Simulation summary

bixbyite indium oxide, Mg–F complex (Mg_In–F_i)
functional: HSE06 hybrid DFT
remark: Mg_In–F_i can rearrange into a lower defect; F_i can rearrange into a lower defect
binding energy (positive if they attract) (Fermi level at mid-gap): 0.08 eV
binding energy (positive if they attract) (Fermi level at the conduction band's bottom): -0.30 eV

Mo2Ni3Si (P63/mmc)
functional: r2SCAN meta-GGA
bulk modulus: 261 GPa